First-principles data

Formula; Symmetry; Case; Functional; Remark; Result
αII-vanadyl phosphate; -; at 600 K; r²SCAN+rVV10; -; "a-axis lattice thermal conductivity of a single 100 nm grain 5.3 W/m·K; lattice thermal conductivity along the b axis within a single 100 nm grain 5.3 W/m·K; intragranular κ_lat along the c axis (grain size 100 nm) 1.6 W/m·K"
Y5S6; C2/m; -; MS-PBEl; -; DOS near E_F (about ±0.4 eV) 0.350 states/eV per atom
LaLu3Al4O12; Im-3m; -; MACE-MPA-0 (machine-learned potential); -; ΔH_f -3.33 eV/atom
α-ferrous sulfate; Cmcm, No. 63; -; r²SCAN+U; -; B_0 73 GPa
BeHgS2; I-42d, No. 122; vacancy on the beryllium sublattice; r²SCAN with HSE06 band edges; further charges may be stable; "trap level E_t − E_v (4+/2+) 0.12 eV; trap depth E_c − E_t (4+/2+) 2.37 eV; trap level E_t − E_v (2+/0) 0.79 eV; trap depth E_c − E_t (2+/0) 1.71 eV; trap level E_t − E_v (0/2-) 0.96 eV; trap depth E_c − E_t (0/2-) 1.54 eV"
amorphous Te0.78Ge0.15Se0.07; -; -; r²SCAN+rVV10; "a learned potential made the glass; its conductivities tend to be high"; "glass-limit thermal conductivity at 300 K from Cahill's formula 0.23 W/m·K; high-temperature minimum thermal conductivity (Cahill model) 0.23 W/m·K; longitudinal wave velocity 2.18 km/s; v_T 1.18 km/s"
Y4Mg; R-3m; -; r2SCAN meta-GGA; -; "hyperbolic bandwidth 0.00 eV; mean ε2 over 800–2500 nm (interband only, no Drude term) 31"
CrP2; C2/m; -; r2SCAN meta-GGA; -; "C44 160 GPa; C55 160 GPa; C66 135 GPa; C15 3.5 GPa; C25 1.6 GPa; C35 -2.7 GPa"
ZnGaF5; Immm; -; DFT-LDA; -; calculated minimum direct band gap 4.140 eV
chalcopyrite copper gallium telluride; I-42d, No. 122; -; r²SCAN+rVV10; -; "lattice contribution to the thermal conductivity at 300 K, maximized over direction (Boltzmann equation, r2SCAN functional) 13.16 W/m·K; κ_L enhancement of the isotopically pure crystal over natural abundance at 300 K in r2SCAN with van der Waals interactions 2.08 %"
Sr3Pt2Sn7; Cmmm; -; r2SCAN meta-GGA; -; Fermi-level DOS including spin-orbit effects 0.46 per eV per atom
Al2Se5; C2/m, No. 12; -1% uniaxial strain along [010]; rVV10; -; lowest ω_opt(Γ) (< 0 if imaginary) 19.28 cm⁻¹